Simulation summary

| formula | symmetry | case | measured | method | remark | result |
|---|---|---|---|---|---|---|
| triclinic CrTi(PO4)3 | P1, No. 1 | - | - | r²SCAN+U | - | electron density of states mass 4.4 m_e; effective density of conduction states at 300 K 2.3e+20 per cm³; distance to the next conduction band of its spin 0.06 eV; distance to the conduction bottom of the other spin 1.63 eV; hole mass 4.4 m_e; hole density of states mass 2.9 m_e |
| monoclinic PbOsBr6 | C2/c, No. 15 | - | - | r²SCAN+rVV10 | - | distance to the next valence band of its spin 0.00 eV |
| WMoSSe3 | P3m1 | - | - | r²SCAN+D3(BJ) | - | lowest optical phonon at the zone centre (negative if imaginary) 25.80 cm⁻¹ |
| Sc4GeC2 | Cmcm | - | - | r2SCAN meta-GGA | - | magnetic moment 0.09 μB per atom |
| trigonal CsLiGeF6 | P312, No. 149 | (0001) biaxial strain, ε∥ = +3%, ε⊥ = 0 | - | HSE06+BSE | - | binding energy of the lowest direct exciton 3.078 eV; energy of the lowest bright exciton 6.296 eV; refractive index at 589 nm with excitons 1.455 |
| Ni2P2O7 | C2/m | - | - | r²SCAN+U | - | electrons per atom (filled shells, Ni 3d) 8.2; band centre from the valence band top (filled shells, Ni 3d) -2.40 eV; electrons per atom (filled shells, P 3p) 1.1; band centre from the valence band top (filled shells, P 3p) -5.93 eV; electrons per atom (filled shells, O 2p) 5.1; band centre from the valence band top (filled shells, O 2p) -3.37 eV |
| LaNbO4 | I41/a | Eu on La's site, in the growth that favours it most | - | r²SCAN with HSE06 band edges | further charges may be stable | formation energy with Fermi level in mid gap 0.07 eV |
| tetragonal Mg4ZnIn3 | P4/mmm, No. 123 | - | - | r2SCAN meta-GGA | - | unscreened plasma energy of free electrons 9.04 eV; least unscreened plasma energy over polarisations 8.29 eV; lowest plasmon 11.58 eV; plasmonic quality −ε1/ε2 at 633 nm 1.0; sunlight absorbed by an opaque piece 16 %; daylight through a 10 nm film 13 % |
| L-antimony(III) oxide fluoride | - | - | - | r²SCAN+rVV10 | - | electron density of states mass 1.5 m_e; effective density of conduction states at 300 K 4.5e+19 per cm³; distance to the next conduction band 0.00 eV; hole mass 1.1 m_e; hole density of states mass 1.6 m_e; effective density of valence states at 300 K 5.1e+19 per cm³ |
| Ta3PtN | Cmcm | - | - | r2SCAN meta-GGA | - | calculated band gap 0.00 eV |
| rhombohedral silver indium diselenide (AgInSe2) | R3m, No. 160 | - | - | GGA-PBEsol | - | lowest optical phonon at the zone centre (negative if imaginary) 29.20 cm⁻¹ |
| AgCu8Hg4Ge3Te8S8 | Imm2 | - | - | r2SCAN meta-GGA | - | volume 24.2 Å³ per atom |
| tetragonal LaCo2Ge2 | I4/mmm, No. 139 | - | - | r2SCAN meta-GGA | - | formation energy -0.54 eV per atom |
| rhombohedral arsenic(III) iodide (AsI3) | R-3, No. 148 | - | formation enthalpy = -13.6 kcal/mol, or -0.147 eV/atom (298 K) | vdW-DF3-opt2 | it relaxed far from the starting structure | formation energy -0.19 eV per atom |
| monoclinic K2Na3P3O10 | C2/c, No. 15 | - | - | r2SCAN meta-GGA | - | electronic permittivity 2.25; ionic permittivity 4.00; refractive index 1.50; birefringence 0.022; reflectance below the gap 0.040; electronic polarisability 17.8 Å³ per formula unit |
| wurtzite boron monoarsenide | - | - | - | r2SCAN meta-GGA | signs depend on the cell's orientation | piezoelectric stress coefficient (e15) 0.12 C/m²; piezoelectric stress coefficient (e31) 0.17 C/m²; piezoelectric stress coefficient (e33) -0.36 C/m² |
| orthorhombic CsAgAlF6 | Pnma, No. 62 | - | - | r2SCAN meta-GGA | has imaginary modes; without LO-TO splitting | highest zone-center phonon 660 cm⁻¹ |
| orthorhombic Rb2PtAuO4 | Amm2, No. 38 | - | - | r2SCAN meta-GGA | - | electrons per atom (filled shells, O 2p) 5.0; band centre from the valence band top (filled shells, O 2p) -3.48 eV |
| trigonal Li3LuSb2 | P-3m1, No. 164 | 121Sb Mössbauer spectrum | - | r2SCAN meta-GGA | - | isomer shift against InSb (Sb) 1.81 mm/s; quadrupole coupling (Sb) 0.00 mm/s |
| orthorhombic Pd5PtSn2 | Pbam, No. 55 | - | - | r2SCAN meta-GGA | - | unscreened plasma energy of free electrons 1.57 eV; least unscreened plasma energy over polarisations 1.52 eV; lowest plasmon 21.35 eV; plasmonic quality −ε1/ε2 at 633 nm 0.19; sunlight absorbed by an opaque piece 35 %; daylight through a 10 nm film 14 % |
| monoclinic Cu2AuF6 | C2/c, No. 15 | - | - | r²SCAN+U | - | volume 14.8 Å³ per atom |
| monoclinic CuMnInSe3 | Cm, No. 8 | - | - | r²SCAN+rVV10 | - | percent change of axes for 1 percent of volume (a) 0.33; percent change of axes for 1 percent of volume (b) 0.34; percent change of axes for 1 percent of volume (c) 0.33 |
| tetragonal RbEu2Br5 | I4/mcm, No. 140 | - | - | r²SCAN+rVV10 | - | mean on site force constant (Rb) 24 N/m; mean on site force constant (Eu) 71 N/m; mean on site force constant (Br) 49 N/m |
| luzonite-type In0.75Ga0.25As | P-43m, No. 215 | Zn interstitial | - | a hydrogen-like model (on r²SCAN+rVV10's band mass) | a hydrogen-like estimate | defect's donor level, below the conduction-band bottom 0.00 eV; defect's deepest level, from the nearer band edge 0.01 eV |
| PdAs2 in contact with CdS (10-10) | - | - | - | r²SCAN with HSE06 band edges | this method failed its lab check | electron barrier 0.27 eV; hole barrier 1.89 eV |
| monoclinic Ba2CuWO6 | C2, No. 5 | - | - | r²SCAN+U | - | electrons per atom (filled shells, Ba 5p) 5.9; band centre from the valence band top (filled shells, Ba 5p) -10.87 eV; electrons per atom (filled shells, Cu 3d) 9.2; band centre from the valence band top (filled shells, Cu 3d) -3.42 eV; electrons per atom (filled shells, W 5d) 3.0; band centre from the valence band top (filled shells, W 5d) -4.38 eV |
| tetragonal ScAgSb2 | P4/nmm, No. 129 | - | - | r2SCAN meta-GGA | - | states at Fermi level with spin-orbit coupling 0.27 per eV per atom |
| rhombohedral Cu6Zn8Al | R-3, No. 148 | - | - | r2SCAN meta-GGA | - | electrons per atom (filled shells, Cu 3d) 9.8; band centre from the Fermi level (filled shells, Cu 3d) -3.48 eV; electrons per atom (filled shells, Zn 3d) 10; band centre from the Fermi level (filled shells, Zn 3d) -7.35 eV; electrons per atom (filled shells, Al 3p) 3.0; band centre from the Fermi level (filled shells, Al 3p) -3.72 eV |
| tetragonal pentatungsten trisilicide (W5Si3) | I4/mcm, No. 140 | dilute Ni impurity | - | r2SCAN meta-GGA | it replaces Si | heat of solution at saturation -0.12 eV; change of volume -0.6 Å³ per solute atom |
| monoclinic Ti3ON | C2/m, No. 12 | - | - | r2SCAN meta-GGA | - | magnetic moment 0.00 μB per atom |
| triclinic NiCo2F8 | P1, No. 1 | - | - | r²SCAN+U | - | density 3.70 g/cm³; energy above competing phases 40 meV/atom |
| cubic BiIrTe | P2_13, No. 198 | temperature: 300 | - | r²SCAN+rVV10 | - | lattice thermal conductivity in its best direction at 300 K by the Boltzmann equation in r2SCAN 13.66 W/(m K); mean lattice thermal conductivity with one isotope of each element at 300 K by the Boltzmann equation in r2SCAN 13.84 W/(m K); share of the heat-carrying phonons' scattering that is by four-phonon collisions at 300 K by the Boltzmann equation in r2SCAN 3.4 %; free path beyond which half of the heat is carried at 300 K by the Boltzmann equation in r2SCAN 128.8 nm; lattice thermal conductivity along a at 300 K by the Boltzmann equation in r2SCAN 13.66 W/(m K); lattice thermal conductivity along b at 300 K by the Boltzmann equation in r2SCAN 13.66 W/(m K) |